Calculated properties

1. Sr2Pd6AlAs (R-3m): r2SCAN interband ε_2 at 0.5 eV 39, interband ε_2 at 0.75 eV 46, interband ε_2 at 1 eV 41, interband ε_2 at 1.25 eV 29, interband ε_2 at 1.5 eV 22, interband ε_2 at 2 eV 16
2. SrCa2P (R-3m): r2SCAN+rVV10 interband ε_2 at 3 eV 3.6, interband ε_2 at 5 eV 3.0
3. alpha-lanthanum: r2SCAN interband ε_2 at 0.5 eV 119, interband ε_2 at 0.75 eV 65, interband ε_2 at 1 eV 58, interband ε_2 at 1.25 eV 41, interband ε_2 at 1.5 eV 32, interband ε_2 at 2 eV 23
4. Y8IrGe3Te4 (R-3m): r2SCAN+rVV10 interband ε_2 at 3 eV 12, interband ε_2 at 5 eV 10
5. CaRu2Al9 (P6/mmm): r2SCAN interband ε_2 at 0.5 eV 17, interband ε_2 at 0.75 eV 10, interband ε_2 at 1 eV 15, interband ε_2 at 1.25 eV 28, interband ε_2 at 1.5 eV 18, interband ε_2 at 2 eV 30
6. Sc2FePdC (P4/mmm): r2SCAN interband ε_2 at 0.5 eV 37, interband ε_2 at 0.75 eV 31, interband ε_2 at 1 eV 30, interband ε_2 at 1.25 eV 20, interband ε_2 at 1.5 eV 15, interband ε_2 at 2 eV 14
7. Mn7GaN2 (P4/mmm): r2SCAN interband ε_2 at 0.5 eV 36, interband ε_2 at 0.75 eV 28, interband ε_2 at 1 eV 28, interband ε_2 at 1.25 eV 20, interband ε_2 at 1.5 eV 18, interband ε_2 at 2 eV 17
8. Cu5Ga6 (Immm): r2SCAN interband ε_2 at 0.5 eV 95, interband ε_2 at 0.75 eV 61, interband ε_2 at 1 eV 49, interband ε_2 at 1.25 eV 56, interband ε_2 at 1.5 eV 49, interband ε_2 at 2 eV 29
9. Pd3Cu4Au2 (C2/m): r2SCAN interband ε_2 at 3 eV 9.4, interband ε_2 at 5 eV 5.1
10. Pd7Zn (Fm-3m): r2SCAN interband ε_2 at 3 eV 9.7, interband ε_2 at 5 eV 5.4
11. Sc3Pt3Al8 (C2/m): r2SCAN interband ε_2 at 3 eV 16, interband ε_2 at 5 eV 8.7
12. La2Cu2Al (C2/c): r2SCAN interband ε_2 at 0.5 eV 86, interband ε_2 at 0.75 eV 51, interband ε_2 at 1 eV 46, interband ε_2 at 1.25 eV 38, interband ε_2 at 1.5 eV 30, interband ε_2 at 2 eV 19